{"compound": "AlPtLi2", "space_group": "F-43m, no. 216", "method": "r2SCAN", "absorption of a small sphere in water (400 to 700 nm) [μm²/μm³]": 35, "absorption of a small sphere in water (700 to 1350 nm) [μm²/μm³]": 2.1}
{"compound": "interface between Pd (001) and Sr-terminated cubic perovskite-type SrVO3 (001)", "method": "r2SCAN+rVV10", "work of separation [J/m²]": 1.45, "work of adhesion (at most twice the metal's surface energy) [J/m²]": 1.45, "contact angle [degrees]": 108, "spacing [Å]": 2.82}
{"compound": "Sn3Bi2Te2S4", "space_group": "R-3m, no. 166", "method": "r2SCAN+SOC", "remark": "The undoped crystal's own electrons and holes change the coefficient by 10 μV/K or more up to 10¹⁹ per cm³ at 300 K, up to 10²⁰ at 600 K and up to 10²⁰ at 900 K, and the second set's often at heavier doping and lower temperature too. Those values hang on the gap, and on giving electrons and holes the same relaxation time. r2SCAN usually makes a gap too narrow. HSE06 gives these bands a gap of 0.12 eV", "undoped Seebeck coefficient (300 K) [μV/K]": 57, "undoped Seebeck coefficient (600 K) [μV/K]": 47, "undoped Seebeck coefficient (900 K) [μV/K]": 31}
{"compound": "MoNiSi", "space_group": "P21/m", "method": "r2SCAN", "resistivity times mean free path along worst axis [×10⁻¹⁶ Ω m²]": 29.1}
{"compound": "Ca3GeO5", "space_group": "P-43m", "method": "rigid-ion Morse (force field)", "volume [Å³ per atom]": 15}
{"compound": "amorphous Si68Al32 oxide", "method": "r2SCAN+rVV10", "remark": "a learned potential made the glass", "density [g/cm³]": 2.33}
{"compound": "Al3GaInY2N7", "space_group": "Cm, no. 8", "method": "r2SCAN", "formation energy [eV per atom]": -1.2}
{"compound": "ThCeRb2S4", "space_group": "P2/m, no. 10", "method": "HSE06", "calculated band gap [eV]": 0.0}